Calculated properties

G₀W₀@r2SCAN (with r2SCAN's spin-orbit coupling added) run on Zn2Si2SbAs3 [C2] finished: computed lowest direct G₀W₀ quasiparticle gap including SOC = 1.43 eV, computed G0W0+SOC direct–fundamental gap difference = 0.00 eV
G₀W₀@r2SCAN (with r2SCAN's spin-orbit coupling added) run on ZnBeS2 [R3m] finished: computed lowest direct G₀W₀ quasiparticle gap including SOC = 4.92 eV, computed G0W0+SOC direct–fundamental gap difference = 0.49 eV
G₀W₀@r2SCAN run on alpha-magnesium orthosilicate finished: computed lowest direct G₀W₀ quasiparticle gap including SOC = 8.40 eV, computed G0W0+SOC direct–fundamental gap difference = 0.00 eV
G₀W₀@r2SCAN (with r2SCAN's spin-orbit coupling added) run on Ag2GaAlSe4 [I-4] finished: computed lowest direct G₀W₀ quasiparticle gap including SOC = 2.01 eV, computed G0W0+SOC direct–fundamental gap difference = 0.00 eV
G₀W₀@r2SCAN (with r2SCAN's spin-orbit coupling added) run on Sb2TeSe2 [R-3m] finished: computed lowest direct G₀W₀ quasiparticle gap including SOC = 0.45 eV, computed G0W0+SOC direct–fundamental gap difference = 0.00 eV
G₀W₀@r2SCAN (with r2SCAN's spin-orbit coupling added) run on CaPbCdF6 [P4/nmm] finished: computed lowest direct G₀W₀ quasiparticle gap including SOC = 6.05 eV, computed G0W0+SOC direct–fundamental gap difference = 0.33 eV
G₀W₀@r2SCAN (with r2SCAN's spin-orbit coupling added) run on ZnBeSe2 [P-4m2] finished: computed lowest direct G₀W₀ quasiparticle gap including SOC = 3.85 eV, computed G0W0+SOC direct–fundamental gap difference = 0.00 eV
G₀W₀@r2SCAN run on C40 chromium disilicide finished: computed lowest direct G₀W₀ quasiparticle gap including SOC = 0.75 eV, computed G0W0+SOC direct–fundamental gap difference = 0.22 eV
G₀W₀@r2SCAN run on 51R-silicon carbide finished: computed lowest direct G₀W₀ quasiparticle gap including SOC = 4.54 eV, computed G0W0+SOC direct–fundamental gap difference = 1.24 eV
G₀W₀@r2SCAN (with r2SCAN's spin-orbit coupling added) run on PtGeTe [Pca21] finished: computed lowest direct G₀W₀ quasiparticle gap including SOC = 0.69 eV, computed G0W0+SOC direct–fundamental gap difference = 0.29 eV
G₀W₀@r2SCAN (with r2SCAN's spin-orbit coupling added) run on InAlP2 [I-42d] finished: computed lowest direct G₀W₀ quasiparticle gap including SOC = 2.55 eV, computed G0W0+SOC direct–fundamental gap difference = 0.00 eV
G₀W₀@r2SCAN (with r2SCAN's spin-orbit coupling added) run on Zn2TeSe [R3m] finished: computed lowest direct G₀W₀ quasiparticle gap including SOC = 1.58 eV, computed G0W0+SOC direct–fundamental gap difference = 0.00 eV